Computed values

Formula; Space group; Theory; Remark; Net moment [μB/formula unit]
tetragonal Nb2SrBaO6; P4/mmm, No. 123; r2SCAN meta-GGA; -; 0.00
cubic zirconium(II) oxide; Pm-3m, No. 221; r2SCAN meta-GGA; -; 0.00
LiMgAlF6; P321; r2SCAN meta-GGA; -; 0.00
rhombohedral U4Ba3N9; R-3m, No. 166; r2SCAN meta-GGA; -; 3.00
tetragonal Pt6Rh2Fe; P42/mnm, No. 136; r2SCAN meta-GGA; -; 5.84
triclinic CuRb4Si2O7; P-1, No. 2; r2SCAN+U; -; 0.00
monoclinic Pd3Ni3Ta2; P21/m, No. 11; r2SCAN meta-GGA; -; 0.00
orthorhombic ZnAu2Y2; Immm, No. 71; r2SCAN meta-GGA; -; 0.00
Si4O7S; P1; r2SCAN+rVV10; -; 0.00
monoclinic Y2TiO7; P21/m, No. 11; r2SCAN+rVV10; the magnetic order is undecided; 1.0
cubic Rh4FeCuSe8; F-43m, No. 216; r2SCAN meta-GGA; -; 0.00
trigonal AgCo; P3m1, No. 156; TM; another spin order may be lower; 1.72
Sr5Bi3; P63/mcm; r2SCAN meta-GGA; the magnetic order is undecided; 1.0
monoclinic PbNi2Gd3; P21/m, No. 11; r2SCAN meta-GGA; -; 22.4
hexagonal Zr5Mg3C; P63/mcm, No. 193; r2SCAN meta-GGA; the magnetic order is undecided; 0.61
CaZn2; P63/mmc; r2SCAN meta-GGA; -; 0.00